Calculated properties

Within HSE06 + SOC, valence-band holes in IrLaO₃ in Pnma, No. 62 is found to have a Seebeck coefficient at 300 K (doping 1e+18 per cm³) of 595 μV/K, a Seebeck coefficient at 300 K (doping 1e+19 per cm³) of 398 μV/K, a Seebeck coefficient at 300 K (doping 1e+20 per cm³) of 209 μV/K and a Seebeck coefficient at 300 K (doping 1e+21 per cm³) of 73 μV/K.

CaCo4O8 in C2/m was studied in r2SCAN+U, where its electrons per atom (filled shells, Co 3d) equals 7.0, its band centre from the valence band top (filled shells, Co 3d) equals -2.81 eV, its electrons per atom (filled shells, O 2p) equals 4.9 and its band centre from the valence band top (filled shells, O 2p) equals -3.21 eV.

Within DFT (r2SCAN), BiGd₆O₁₂ in R-3, No. 148 is found to have a rms displacement along one axis at 298 K (Gd) of 0.067 Å, a rms displacement along one axis at 298 K (Bi) of 0.056 Å and a rms displacement along one axis at 298 K (O) of 0.082 Å.

CuRh₂Ca₃ in P4/mmm, No. 123 was studied in DFT (r2SCAN), where its states at the Fermi level per eV per atom of its element (Rh 4d) equals 0.44, its states at the Fermi level per eV per atom of its element (Cu 3d) equals 0.047 and its states at the Fermi level per eV per atom of its element (Ca 3d) equals 0.21.

MgCdSe2 in I-42d was studied in r2SCAN+rVV10 shifted to the HSE06 gap, where its theoretical onset above band gap equals 0.03 eV, its onset of direct absorption at 10 per μm equals 3.68 eV, its direct absorption at 589 nm equals 0.00 per μm and its efficiency of an ideal solar cell 0.5 μm thick by direct absorption equals 10.5 %.

Within DFT (r2SCAN), a (111)-oriented surface of Zn₃W in Pm-3m, No. 221 is found to have a work function of 4.80 eV.

Within r2SCAN+rVV10, Bi₅ZnSr₈ in I-4, No. 82 is found to have a net magnetic moment of 0.07 μB/atom.

Within DFT (r2SCAN), α-WLa₂O₆ is found to have a largest Pockels coefficient of 1.13 pm/V, a largest n3r of 10.2 pm/V and a largest n3r over the permittivity along the field of 0.41 pm/V.

Within DFT (r2SCAN), Sn-119 Mossbauer data on Cr₂SnV₃P₆O₂₄ in P1, No. 1 is found to have an isomer shift against CaSnO3 or SnO2 (Sn) of -0.23 mm/s, a quadrupole splitting (Sn) of 0.38 mm/s, a field gradient Vzz (Sn) of -4.37 ×10²¹ V/m² and a field gradient's asymmetry (Sn) of 0.59.

PtScP in Pnma, No. 62 was studied in DFT (r2SCAN), where its mean on site force constant (Sc) equals 141 N/m, its mean on site force constant (Pt) equals 106 N/m and its mean on site force constant (P) equals 172 N/m.

Within r2SCAN+rVV10 and r2SCAN, CaBr2·6H2O in P321 is found to have an electron Frohlich coupling of 3.01, an electron polaron binding of 134 meV, an electron polaron mass of 0.78 m_e, a hole Frohlich coupling of 7.74 and a mean longitudinal polar phonon of 43 meV.

Within r2SCAN+rVV10, Pm-3m LuMg(110) on R-3c Al6Ge5(10-11) is found to have a shortest distance across of 2.73 Å.

Within DFT (r2SCAN), CeLi₂Na₂O₄ in C2/m, No. 12 is found to have a volume of 13.3 Å³/atom.

Ni₇Co₅ in Cmmm, No. 65 was studied in DFT (r2SCAN) (remark: metallic, and in good metals electrons carry most of the heat), where its bulk over shear modulus equals 2.12, its longitudinal sound speed equals 6.27 km/s, its transverse sound speed equals 3.37 km/s, its mean sound speed equals 3.77 km/s, its Debye temperature equals 510 K and its minimum lattice thermal conductivity equals 1.5 W/(m K).

Bi₈Pd₃Sr₄ in P-4m2, No. 115 was studied in r2SCAN+rVV10, where its width of hyperbolic range equals 0.00 eV and its mean interband ε2 from 800 to 2500 nm equals 28.

Within DFT (r2SCAN), IrRhMgO₆ in P-31c, No. 163 is found to have a states at the Fermi level of 0.53 per eV per atom.